First-principles data

Q: What does DFT-PBE give for NiNbHf2Si4 in No. 6?
A: The unit cell volume is 125.3 Å³ and the number of formula units Z is 1.

Q: What does DFT-PBE give for Fe3Mn in No. 123?
A: The unit-cell volume (Z = 1) is 44.93 Å³.

Task: estimate the DFT (r2SCAN) result for ZnBe3Ni4 in No. 123.
Answer: conventional cell volume 75.12 Å³ and number of atoms in the cell 8

Task: estimate the PBE+D3(BJ) result for GeO2 in C2221.
Answer: volume of the conventional unit cell 380.4 Å³ and number of atoms in the cell 24

Q: What does non-SCC DFTB (tight binding) give for α-quartz SiO2 in No. 154?
A: The cell volume is 110.7 Å³ and the number of atoms in the cell is 9.

Task: estimate the PBE0 result for YNaTe4O10 in No. 133.
Answer: conventional cell volume (64 atoms) 1092 Å³

Task: estimate the WC result for InNiCu2 in No. 216.
Answer: conventional cell volume 212.6 Å³ and number of atoms in the cell 16

Task: estimate the SevenNet-0 (machine-learned potential) result for Al2CuNiRu in No. 107.
Answer: unit cell volume 126.3 Å³, number of formula units Z 2 and volume per atom 12.63 Å³

Task: estimate the DFT (r2SCAN) result for Fe2NiGaN in P4/mmm.
Answer: cell volume (Z = 1) 54.45 Å³

Q: What does BEEF-vdW give for IrTa in No. 63?
A: The cell volume V (8 atoms) is 133.6 Å³.

Q: What does PBEsol+D3(BJ) give for GeC in No. 156?
A: The unit-cell volume (Z = 10) is 236.3 Å³.

Task: estimate the DFT (r2SCAN) result for W15ZrC16 in No. 42.
Answer: cell volume (Z = 4) 1353 Å³

Task: estimate the rVV10 result for MgBeGe2As4 in No. 121.
Answer: unit cell volume 373.8 Å³ and number of formula units Z 2

Task: estimate the HSE12 result for Ag4Li in No. 71.
Answer: volume of the conventional unit cell 173.1 Å³, number of formula units Z 2 and volume per atom 17.31 Å³

Task: estimate the PBE+D3(BJ) result for WTaS2Se2 in No. 156.
Answer: cell volume V 231.7 Å³, number of atoms in the cell 12 and volume per atom 19.31 Å³

Task: estimate the r²SCAN+U result for CrInO2 in No. 166.
Answer: unit cell volume (hexagonal axes) 151.7 Å³ and number of atoms in the cell 12

Task: estimate the DFT-PBEsol result for Ga2ZnAg2S5 in No. 8.
Answer: unit-cell volume 416.0 Å³, number of atoms in the cell 20 and volume per atom 20.80 Å³

Q: What does r²SCAN+rVV10 give for YSbO3 in No. 62?
A: The cell volume is 291.6 Å³ and the number of atoms in the cell is 20.

Task: estimate the DFT (r2SCAN) result for Sr3Ir3Zn in Cmcm.
Answer: unit cell volume 674.0 Å³ and number of formula units Z 4

Q: What does AM05 give for InCuO2 in No. 156?
A: The conventional cell volume is 54.87 Å³, the number of atoms in the cell is 4 and the volume per atom is 13.72 Å³.

Task: estimate the PET-MAD-S 1.6 (machine-learned potential) result for zinc-blende CdSe in F-43m.
Answer: volume of the unit cell (8 atoms) 230.9 Å³

Task: estimate the PET-OMat-S (machine-learned potential) result for Ni7PdPtCo3 in No. 69.
Answer: cell volume 1119 Å³ and number of atoms in the cell 96

Q: What does DFT (r2SCAN) give for Sn3PbAs4 in No. 65?
A: The cell volume is 389.9 Å³, the number of atoms in the cell is 16 and the volume per atom is 24.37 Å³.

Q: What does DFT (r2SCAN) give for PtMn3 in No. 194?
A: The volume of the conventional unit cell is 93.15 Å³ and the number of formula units Z is 2.